DFT results

According to r²SCAN, Fe₄SnAs₁₂ (Im-3) has a magnitude of the Fe spin magnetic moment with spin-orbit coupling of 1.21 μ_B.

At the r²SCAN level, La3CuSn2 (Pnma) shows a magnitude of the La spin magnetic moment with spin-orbit coupling of 0.21 μ_B and a net spin magnetisation including spin-orbit coupling of 1.92 μB per formula unit.